DFT-r2SCAN predicts that BS (C2/m, no. 12) has a volume of the unit cell (104 atoms) of 1438 Å³. DFT (LDA) predicts that CCl₂Co₂ (P-3m1, no. 164) has a conventional cell volume of 63.38 Å³ and a number of atoms in the cell of 5. BEEF-vdW predicts that Ag₂CuIn (Pmmm, no. 47) has a cell volume of 72.89 Å³, a number of atoms in the cell of 4 and a volume per atom of 18.22 Å³. PW91 gives Ga₃O₆Sc (R3, no. 146) a unit cell volume (hexagonal axes, Z = 3) of 318.3 Å³. DFT-PBEsol predicts that Cu₂MgO₄Ti (I-4, no. 82) has a conventional cell volume of 187.7 Å³, a number of atoms in the cell of 16 and a volume per atom of 11.73 Å³. DFT-r2SCAN gives GaMg₄Pd (F-43m, no. 216) a unit cell volume of 1839 Å³ and a number of atoms in the cell of 96. DFT-r2SCAN predicts that AgAuCd2 (Fm-3m) has a unit-cell volume (16 atoms) of 299.2 Å³ and a volume per atom of 18.70 Å³. r²SCAN+D3(BJ) gives CO2 (Pnma) a unit-cell volume of 163.3 Å³ and a number of formula units Z of 4. PBEsol+D3 predicts that Cd₂Te₃Zn (Pm, no. 6) has a conventional cell volume (12 atoms) of 377.9 Å³. DFT-HSE06 predicts that CMo₂ (P-3m1, no. 164) has a cell volume of 36.73 Å³ and a number of formula units Z of 1. r²SCAN+rVV10 gives CdCu₂SSe₃Sn (Cm, no. 8) a volume of the unit cell (Z = 2) of 373.1 Å³. GFN1-xTB (tight binding) predicts that CTi (P6₃/mmc, no. 194) has a volume of the conventional unit cell of 46.32 Å³, a number of formula units Z of 2 and a volume per atom of 11.58 Å³. DFT-r2SCAN predicts that LaMgN₃Ni (P4mm, no. 99) has a cell volume of 418.3 Å³ and a number of formula units Z of 4. DFT-PBE predicts that Ge₂MoTi (P-6m2, no. 187) has a unit cell volume of 64.50 Å³ and a number of atoms in the cell of 4. DFT-PBEsol gives CaMgYTaO6 (F-43m) a unit cell volume (Z = 4) of 475.0 Å³ and a volume per atom of 11.88 Å³. r²SCAN+U predicts that O₆PdV₂ (P-1, no. 2) has a cell volume V (9 atoms) of 103.0 Å³. PET-OMat-S (machine-learned potential) gives CuPSiZr (P4/nmm, no. 129) a unit cell volume (Z = 2) of 122.1 Å³. optB88-vdW predicts that Si₃Sn (Fmm2, no. 42) has a unit cell volume of 402.8 Å³ and a number of formula units Z of 4. HSE06+D3 predicts that S₃Sc₂ (P-3m1, no. 164) has a cell volume (Z = 1) of 109.2 Å³ and a volume per atom of 21.83 Å³. SevenNet-l3i5 (machine-learned potential) gives Hf₂N₅TiZr₂ (R-3m, no. 166) a conventional cell volume (hexagonal axes, 30 atoms) of 347.0 Å³ and a volume per atom of 11.57 Å³. DFT-PBEsol predicts that PuSe (Pm-3m) has a cell volume (Z = 1) of 43.01 Å³. DFT-PBEsol gives IMgSbSe₂ (C2/m, no. 12) a volume of the conventional unit cell of 537.2 Å³ and a number of formula units Z of 4. DFT-PBEsol predicts that B6As (R-3m) has a unit cell volume (hexagonal axes) of 385.7 Å³ and a number of atoms in the cell of 42. DFT-r2SCAN predicts that Na3Pd3Cd2 (P-62m) has a conventional cell volume (Z = 1) of 155.9 Å³.